CaAuCuGe2 (I-4m2, tetragonal) by GGA-PBEsol → lowest optical phonon at the zone centre (negative if imaginary) 24.39 cm⁻¹
Cs2CoPd3F12 (P-1, triclinic) by r²SCAN+U shifted to the HSE06 gap → refractive index at long wavelengths 1.89, electronic permittivity 3.56, refractive index at 589 nm 2.31, birefringence at long wavelengths 0.201, birefringence at 589 nm 0.629, onset of direct absorption at 1 per μm 2.09 eV